{"formula": "Mo2RhCo", "sg": "P4/mmm", "case": "W substituting for Mo, 1 in 16", "xc": "BLYP", "remark": "doubtful: it includes the strain energy of another functional's geometry", "substitution energy [eV]": 0.0}
{"formula": "CuBa2Si2O7", "sg": "P-42_1m, no. 113", "case": "bismuth at the silicon position (BiSi), 1 in 8", "xc": "r²SCAN+D3(BJ)", "substitution energy [eV]": 8.0}
{"formula": "VWCr2", "sg": "P4/mmm", "case": "Bi substituting for W, 1 in 8", "xc": "r²SCAN+rVV10+SOC", "substitution energy [eV]": 2.9}
{"formula": "TiSnS2Se2", "sg": "Cm", "case": "As substituting for S (site 3 of 3), 1 in 12", "xc": "PET-OMat-S (machine-learned potential)", "substitution energy [eV]": 0.8}
{"formula": "hexagonal GaInO3", "sg": "P6_3/mmc, no. 194", "case": "arsenic at the gallium position (AsGa), 1 in 6", "xc": "PBEsol", "substitution energy [eV]": 3.1}
{"formula": "Pb3SnSe2Te2", "sg": "R3m", "case": "Sb substituting for Te (next to 6 Pb), 1 in 8", "xc": "r2SCAN", "substitution energy [eV]": 1.3}
{"formula": "SnPt5Sb", "sg": "P4/mmm, no. 123", "case": "silicon at the antimony position (SiSb), 1 in 4", "xc": "r²SCAN-L", "remark": "doubtful: it includes the strain energy of another functional's geometry", "substitution energy [eV]": -0.8}
{"formula": "ZrRu3C", "sg": "Pm-3m", "case": "Y substituting for Zr, 1 in 8", "xc": "PBEsol", "substitution energy [eV]": 0.4}
{"formula": "ordered ZnSe0.5Te0.5", "sg": "Cm, no. 8", "case": "bromine at the tellurium position (BrTe) (site 2 of 3), 1 in 9", "xc": "r²SCAN+D3(BJ)-ATM", "remark": "doubtful", "substitution energy [eV]": 0.9}
{"formula": "wadsleyite-type zinc silicate", "case": "lead at the zinc position (PbZn) (site 3 of 3), 1 in 8", "xc": "LDA", "remark": "doubtful: it includes the strain energy of another functional's geometry", "substitution energy [eV]": 2.4}
{"formula": "L12 AgPt3", "sg": "Pm-3m, no. 221", "case": "silicon at the silver position (SiAg), 1 in 8", "xc": "AM05", "remark": "doubtful: it includes the strain energy of another functional's geometry", "substitution energy [eV]": -1.6}
{"formula": "IrBa2O4", "sg": "I4/mmm, no. 139", "case": "carbon at the oxygen position (CO) (next to 1 Ir), 1 in 20", "xc": "SevenNet-l3i5 (machine-learned potential)", "substitution energy [eV]": 5.4}
{"formula": "AlGaYLa", "sg": "F-43m, no. 216", "case": "zinc at the aluminum position (ZnAl), 1 in 16", "xc": "PBEsol", "substitution energy [eV]": 0.1}
{"formula": "double perovskite strontium aluminum niobate", "case": "sodium at the niobium position (NaNb), 1 in 4", "xc": "PBEsol", "remark": "doubtful", "substitution energy [eV]": 13.0}
{"formula": "RhY2Mg", "sg": "P4/mmm, no. 123", "case": "indium at the magnesium position (InMg), 1 in 8", "xc": "r2SCAN", "substitution energy [eV]": -1.2}
{"formula": "L21 AlCo2Mn", "case": "zinc at the manganese position (ZnMn), 1 in 8", "xc": "optB88-vdW", "remark": "doubtful: it includes the strain energy of another functional's geometry", "substitution energy [eV]": 0.7}
{"formula": "CrMoNbTa", "sg": "F-43m, no. 216", "case": "silver at the molybdenum position (AgMo), 1 in 8", "xc": "r²SCAN+SOC", "remark": "doubtful: it includes the strain energy of another functional's geometry", "substitution energy [eV]": 1.5}
{"formula": "VTaN", "sg": "P3m1, no. 156", "case": "bismuth at the tantalum position (Bi_Ta), 1 in 9", "xc": "vdW-DF-cx", "remark": "doubtful: it includes the strain energy of another functional's geometry", "substitution energy [eV]": 4.3}
{"formula": "CuCa4", "sg": "Cc, no. 9", "case": "zinc at the copper position (ZnCu), 1 in 6", "xc": "PBEsol", "substitution energy [eV]": -0.4}
{"formula": "ordered In0.375Ga0.625Te0.5Se0.5", "sg": "Pm, no. 6", "case": "phosphorus at the selenium position (PSe) (site 4 of 4), 1 in 8", "xc": "PET-OMAD-S+D3(BJ) (machine-learned potential)", "substitution energy [eV]": 1.1}
{"formula": "In2Bi2Sb2Te9", "case": "magnesium at the bismuth position (MgBi) in a sheet, 1 in 4", "xc": "SevenNet-l3i5 (machine-learned potential)", "substitution energy [eV]": -0.9}
{"formula": "alpha′-InAg3", "case": "lutetium at the silver position (LuAg), 1 in 24", "xc": "PBEsol", "remark": "doubtful", "substitution energy [eV]": -0.6}
{"formula": "Ni3C", "sg": "R-3c", "case": "Cl substituting for C, 1 in 8", "xc": "r²SCAN+rVV10", "substitution energy [eV]": 2.4}
{"formula": "Zn7BeTe8", "sg": "Amm2, no. 38", "case": "mercury at the zinc position (HgZn) (site 1 of 4), 1 in 14", "xc": "r2SCAN", "substitution energy [eV]": 0.9}